Computed values

crystal	symmetry	functional	result
cubic Sr$_{3}$Sc$_{2}$O$_{5}$I$_{2}$	I2$_{1}$3, #199	r2SCAN+rVV10	electron DOS mass 0.39 m_e; m*$_{e}$ along the lightest axis 0.40 m_e; electron effective mass in the heaviest direction 0.40 m_e; vertical energy gap from the conduction band edge to the next band up 0.66 eV; hole DOS mass 1.96 m_e; smallest principal effective mass of holes 2.15 m_e
Na2Sn2O3	Pmn21	r²SCAN	electron DOS mass 1.21 m_e; m*$_{e}$ along the lightest axis 0.35 m_e; electron effective mass in the heaviest direction 1.81 m_e; vertical energy gap from the conduction band edge to the next band up 0.08 eV; hole DOS mass 0.92 m_e; smallest principal effective mass of holes 0.22 m_e
orthorhombic La$_{2}$FeN$_{3}$	Immm, #71	r²SCAN	electron DOS mass 1.46 m_e; m*$_{e}$ along the lightest axis 0.25 m_e; electron effective mass in the heaviest direction 2.64 m_e; vertical energy gap from the conduction band edge to the next band up 0.37 eV; hole DOS mass 3.42 m_e; smallest principal effective mass of holes 0.88 m_e
orthorhombic NaSr$_{2}$SbO	Cmcm, #63	r²SCAN	electron DOS mass 0.54 m_e; m*$_{e}$ along the lightest axis 0.31 m_e; electron effective mass in the heaviest direction 1.06 m_e; vertical energy gap from the conduction band edge to the next band up 1.08 eV; hole DOS mass 0.69 m_e; smallest principal effective mass of holes 0.33 m_e
rhombohedral AlGeSe	R$\bar{3}$m, #166	r²SCAN	electron DOS mass 1.69 m_e; m*$_{e}$ along the lightest axis 0.48 m_e; electron effective mass in the heaviest direction 0.61 m_e; vertical energy gap from the conduction band edge to the next band up 0.33 eV; hole DOS mass 1.62 m_e; smallest principal effective mass of holes 0.28 m_e
monoclinic MgSc$_{2}$Te$_{2}$I$_{4}$	C2/m, #12	r2SCAN+rVV10	electron DOS mass 2.05 m_e; m*$_{e}$ along the lightest axis 0.36 m_e; electron effective mass in the heaviest direction 27.71 m_e; vertical energy gap from the conduction band edge to the next band up 0.35 eV; hole DOS mass 1.28 m_e; smallest principal effective mass of holes 0.24 m_e
orthorhombic RbZnScTe$_{3}$	Cmcm, #63	r2SCAN+rVV10	electron DOS mass 1.95 m_e; m*$_{e}$ along the lightest axis 0.31 m_e; electron effective mass in the heaviest direction 7.78 m_e; vertical energy gap from the conduction band edge to the next band up 0.20 eV; hole DOS mass 0.63 m_e; smallest principal effective mass of holes 0.16 m_e
tetragonal HgMnS$_{2}$	P$\bar{4}$m2, #115	r²SCAN	electron DOS mass 0.24 m_e; m*$_{e}$ along the lightest axis 0.24 m_e; electron effective mass in the heaviest direction 0.26 m_e; vertical energy gap from the conduction band edge to the next band up 1.71 eV; hole DOS mass 6.89 m_e; smallest principal effective mass of holes 2.11 m_e
cubic Cs$_{2}$TeI$_{6}$	Fm$\bar{3}$m, #225	r2SCAN+rVV10	electron DOS mass 0.71 m_e; m*$_{e}$ along the lightest axis 0.29 m_e; electron effective mass in the heaviest direction 0.29 m_e; vertical energy gap from the conduction band edge to the next band up 1.46 eV; hole DOS mass 8.13 m_e; smallest principal effective mass of holes 1.32 m_e
rhombohedral KInS$_{2}$	R$\bar{3}$m, #166	r2SCAN+rVV10	electron DOS mass 0.42 m_e; m*$_{e}$ along the lightest axis 0.30 m_e; electron effective mass in the heaviest direction 0.43 m_e; vertical energy gap from the conduction band edge to the next band up 2.02 eV; hole DOS mass 5.40 m_e; smallest principal effective mass of holes 0.62 m_e
rhombohedral AlBN$_{2}$	R$\bar{3}$m, #166	r²SCAN	electron DOS mass 1.937 m_e; m*$_{e}$ along the lightest axis 0.575 m_e; electron effective mass in the heaviest direction 0.819 m_e; smallest vertical energy difference between the electron band and the next band near the CB edge 4.09 eV; hole DOS mass 3.246 m_e; smallest principal effective mass of holes 1.097 m_e
orthorhombic SrAg$_{2}$GeS$_{4}$	I222, #23	r2SCAN+rVV10	electron DOS mass 0.28 m_e; m*$_{e}$ along the lightest axis 0.19 m_e; electron effective mass in the heaviest direction 0.44 m_e; vertical energy gap from the conduction band edge to the next band up 1.56 eV; hole DOS mass 0.48 m_e; smallest principal effective mass of holes 0.32 m_e
γ-GeSe	P6$_{3}$mc, #186	r2SCAN+D4	electron DOS mass 1.41 m_e; minimum CB to CB+1 separation ΔE$_{min}$ around the CBM 0.12 eV; m*$_{e}$ along the lightest axis 0.26 m_e; electron effective mass in the heaviest direction 0.56 m_e; vertical energy gap from the conduction band edge to the next band up 0.27 eV; hole DOS mass 1.15 m_e
delafossite CuInO2	R-3m	r²SCAN	electron DOS mass 0.51 m_e; m*$_{e}$ along the lightest axis 0.48 m_e; electron effective mass in the heaviest direction 0.58 m_e; vertical energy gap from the conduction band edge to the next band up 3.78 eV; hole DOS mass 13.03 m_e; smallest principal effective mass of holes 1.98 m_e
monoclinic ThTe$_{2}$I$_{2}$	C2/m, #12	r2SCAN+rVV10	electron DOS mass 1.46 m_e; m*$_{e}$ along the lightest axis 0.16 m_e; electron effective mass in the heaviest direction 3.58 m_e; vertical energy gap from the conduction band edge to the next band up 0.80 eV; hole DOS mass 4.23 m_e; smallest principal effective mass of holes 0.70 m_e
orthorhombic InOI	Cmcm, #63	r²SCAN	electron DOS mass 0.26 m_e; m*$_{e}$ along the lightest axis 0.24 m_e; electron effective mass in the heaviest direction 0.31 m_e; vertical energy gap from the conduction band edge to the next band up 2.19 eV; hole DOS mass 2.54 m_e; smallest principal effective mass of holes 0.39 m_e